Calculated properties

r²SCAN+U gives Ruddlesden-Popper Cr2Sr3O7 a logarithmic derivative of the magnetic moment with respect to volume of 0.61 and a bulk modulus B of 150 GPa.

r²SCAN gives RuCo3Hf4 (space group I4/mmm) a logarithmic derivative of the magnetic moment with respect to volume of 1.63 and a bulk modulus B of 164 GPa.